First-principles data

1. orthorhombic Ba2IrSr in Immm: r²SCAN+rVV10 conventional cell volume 362.0 Å³, number of atoms in the cell 8
2. TiRu2Ga in P4/mmm: GGA-PBEsol conventional cell volume (4 atoms) 54.62 Å³
3. cubic spinel In2O4Zn: GGA-PBE conventional cell volume (Z = 8) 742.3 Å³
4. NbV2Si6 in C222: HSE conventional cell volume 236.1 Å³, number of formula units Z 2
5. Ba4Ir2CuZn in P-6m2: r²SCAN+rVV10 conventional cell volume 282.0 Å³, number of atoms in the cell 8, volume per atom 35.25 Å³
6. rhombohedral AgMg4Pt2 in R-3m: r²SCAN conventional cell volume (hexagonal axes, 21 atoms) 376.5 Å³, volume per atom 17.93 Å³
7. HfMnP in P-62m: r²SCAN conventional cell volume (9 atoms) 130.0 Å³, volume per atom 14.45 Å³
8. orthorhombic Au4LaSr in Cmmm: r²SCAN+D3(BJ)-ATM conventional cell volume 296.1 Å³, number of formula units Z 2
9. orthorhombic Cd4HgS4Te in Imm2: HSE conventional cell volume 547.2 Å³, number of formula units Z 2
10. trigonal CsCu2Sb2Y in P-3m1: r²SCAN+rVV10 conventional cell volume 164.4 Å³, number of formula units Z 1, volume per atom 27.40 Å³
11. β-GaSe in P63/mmc: r²SCAN+D3(BJ) conventional cell volume (8 atoms) 195.9 Å³, volume per atom 24.49 Å³
12. AcNiRu in Imma: r²SCAN conventional cell volume (12 atoms) 226.8 Å³